Simulation summary

Q: What does SevenNet-0 (machine-learned potential) give for Cd3Pb3S2Se4 [P3m1]?
A: The conventional cell volume is 396.7 Å³ and the number of atoms in the cell is 12.

Task: estimate the rev-vdW-DF2 result for lanthanum sulfoiodide (LaSI) [R-3m, No. 166].
Answer: conventional cell volume (hexagonal axes) 627.4 Å³ and number of formula units Z 6

Task: estimate the PBE result for As2 Pb1 S12 [P1, No. 1].
Answer: conventional cell volume 498.2 Å³ and number of formula units Z 1

Q: What does PBEsol give for CdHg2Se3 [C2]?
A: The conventional cell volume (12 atoms) is 304.5 Å³.

Q: What does MACE-MPA-0 (machine-learned potential) give for Ge3 Si1 [P3m1, No. 156]?
A: The conventional cell volume is 181.0 Å³ and the number of formula units Z is 2.

Task: estimate the LAK result for Ba1 Hg1 O2 [P63/mmc, No. 194].
Answer: conventional cell volume (8 atoms) 196.1 Å³

Q: What does r2SCAN+rVV10 give for cubic antiperovskite Mg3SbN?
A: The conventional cell volume (Z = 1) is 81.40 Å³.

Q: What does r2SCAN+rVV10 give for Ir2 Li1 Zn2 [R-3m, No. 166]?
A: The conventional cell volume (hexagonal axes) is 203.7 Å³ and the number of atoms in the cell is 15.